compound, symmetry, case, theory, result
Sc2Te3, Immm, at 300 K, r2SCAN+rVV10, median vg of heat-carrying phonons along the direction of lowest κ 1.5 km s⁻¹; median relaxation time of heat-carrying phonons along the lowest-κ direction 38 ps
NdP5, No. 11, evaluated at temperature T = 600 K, r²SCAN, median group velocity of heat-carrying phonons along the direction of highest thermal conductivity 2.1 km s⁻¹; τ_median of heat carriers along the axis of largest κ 7.7 ps